DFT-HSE06 gives NaHoO2 [R-3m] a calculated density of 6.70 g/cm³ and an energy relative to competing phases of 6 meV per atom.
r2SCAN+rVV10 gives Sn3PbS4 [Cmc2_1] a calculated density of 5.75 g/cm³ and a cohesive energy of 3.79 eV per atom.
r2SCAN+rVV10 gives TaNS [Pmmn] a calculated density of 7.26 g/cm³ and a cohesive energy of 6.60 eV per atom.
DFT-r2SCAN gives Bi2HgSe2Cl4 [C2/m] a calculated density of 5.76 g/cm³, an energy relative to competing phases of 81 meV per atom and a cohesive energy of 2.47 eV per atom.
r2SCAN+rVV10 predicts that ScAgTe2 [R-3m] has a calculated density of 6.41 g/cm³, an energy relative to competing phases of 62 meV per atom and a cohesive energy of 3.97 eV per atom.
DFT-r2SCAN gives TaScS2 [P-6m2] a calculated density of 7.36 g/cm³, a cohesive energy of 5.93 eV per atom and an electronic density of states at the Fermi level N(EF) of 0.195 per eV per atom.
DFT-r2SCAN gives Li2GeTeO6 [R3] a calculated density of 4.96 g/cm³, an energy relative to competing phases of -19 meV per atom and a cohesive energy of 4.38 eV per atom.
DFT-PBE predicts that γ-CuBr [F-43m] has a calculated density of 5.08 g/cm³, an energy relative to competing phases of 11 meV per atom and a cohesive energy of 2.69 eV per atom. As measured, it has a density of 5.06 g/cm³ (sphalerite) and a cohesive energy of 132.8 kcal/mol.
DFT-r2SCAN predicts that AuYS2 [P-42_1m] has a calculated density of 6.72 g/cm³, an energy relative to competing phases of 128 meV per atom and a cohesive energy of 4.78 eV per atom.
DFT-PBE predicts that PtYSb [P6_3mc] (without spin polarization) has a calculated density of 9.42 g/cm³, a cohesive energy of 5.31 eV per atom and an electronic density of states at the Fermi level N(EF) of 0.01 per eV per atom.
DFT-r2SCAN predicts that SrGe2 [P4_332] has a calculated density of 5.02 g/cm³, a cohesive energy of 3.70 eV per atom and an electronic density of states at the Fermi level N(EF) of 0.028 per eV per atom.
DFT-r2SCAN gives CuOHF [P2_1/c] a calculated density of 4.22 g/cm³, an energy relative to competing phases of -15 meV per atom and a cohesive energy of 3.80 eV per atom.
r2SCAN+rVV10 gives FeAg3I6 [R-3] a calculated density of 6.18 g/cm³, an energy relative to competing phases of 46 meV per atom and a cohesive energy of 2.56 eV per atom.
DFT-r2SCAN predicts that NaPb2PdF11 [P1] has a calculated density of 5.62 g/cm³, an energy relative to competing phases of 42 meV per atom and a cohesive energy of 3.47 eV per atom.
DFT-r2SCAN predicts that MgSrAsF [P4/nmm] has a calculated density of 4.11 g/cm³, an energy relative to competing phases of 19 meV per atom and a cohesive energy of 4.11 eV per atom.
r2SCAN+rVV10 gives Cd3BaLiP3 [R3m] a calculated density of 5.21 g/cm³, an energy relative to competing phases of 13 meV per atom and a cohesive energy of 2.98 eV per atom.
DFT-PBE predicts that YPtGa [Pnma] has a calculated density of 9.90 g/cm³, an energy relative to competing phases of -68 meV per atom, a cohesive energy of 5.23 eV per atom and an electronic density of states at the Fermi level N(EF) of 0.55 per eV per atom.
DFT-PBE predicts that SnCuTm [F-43m] has a calculated density of 8.83 g/cm³ and an electronic density of states at the Fermi level N(EF) of 0.15 per eV per atom.
r2SCAN+rVV10 predicts that GaCsSe2-mC16 [C2/c] has a calculated density of 4.50 g/cm³, an energy relative to competing phases of 24 meV per atom and a cohesive energy of 3.46 eV per atom.
r2SCAN+U gives FeNbO4 [C2/m] a calculated density of 4.60 g/cm³ and an energy relative to competing phases of -17 meV per atom.
DFT-PBE gives Os4CeB4 [P4_2/n] a calculated density of 13.60 g/cm³, an energy relative to competing phases of -43 meV per atom, a cohesive energy of 7.41 eV per atom and an electronic density of states at the Fermi level N(EF) of 0.08 per eV per atom.
rev-vdW-DF2 predicts that vacancy-ordered double perovskite PtCs2I6 has a calculated density of 5.59 g/cm³ and an energy relative to competing phases of -68 meV per atom.
r2SCAN+rVV10 gives MoKON [P6_3mc] a calculated density of 5.70 g/cm³ and a cohesive energy of 4.90 eV per atom.
DFT-PBE gives V3Ti2N2H4 [I4/mmm] a calculated density of 5.12 g/cm³, an energy relative to competing phases of 36 meV per atom, a cohesive energy of 4.95 eV per atom and an electronic density of states at the Fermi level N(EF) of 0.43 per eV per atom.
DFT-r2SCAN gives CrK2O2 [Immm] a calculated density of 3.27 g/cm³ and a cohesive energy of 3.74 eV per atom.
DFT-r2SCAN gives Zn2P2S6 [R-3] a calculated density of 3.08 g/cm³, an energy relative to competing phases of 12 meV per atom and a cohesive energy of 3.27 eV per atom. Experiment gives Zn2P2S6 (monoclinic, C2/m) a density of 3.24 g/cm³ (calculated from X-ray cell).
DFT-r2SCAN gives BeCu2 [P-62m] (without spin polarization) a calculated density of 7.37 g/cm³, a cohesive energy of 3.92 eV per atom and an electronic density of states at the Fermi level N(EF) of 0.22 per eV per atom.
DFT-r2SCAN predicts that Al2CoThSi [I4mm] has a calculated density of 7.01 g/cm³, an energy relative to competing phases of -19 meV per atom, a cohesive energy of 5.11 eV per atom and an electronic density of states at the Fermi level N(EF) of 0.29 per eV per atom.
DFT-r2SCAN predicts that CrBe2 [P63/mmc] has a calculated density of 4.09 g/cm³ and a cohesive energy of 3.96 eV per atom. Measurements on it find a density of 4.34 g/cm³ (X-ray density).
r2SCAN+rVV10 gives NaYPo2 [P-3m1] a calculated density of 6.53 g/cm³, an energy relative to competing phases of 10 meV per atom and a cohesive energy of 3.87 eV per atom.
r2SCAN+U+rVV10 gives Mn2Cs3F9 [C2] a calculated density of 4.44 g/cm³ and an energy relative to competing phases of 51 meV per atom.
DFT-PBE predicts that WO2Cl2 [Fmm2] has a calculated density of 3.98 g/cm³, an energy relative to competing phases of -29 meV per atom and a cohesive energy of 5.15 eV per atom. As measured, WO2Cl2 (Immm) has a density of 4.586 g/cm³.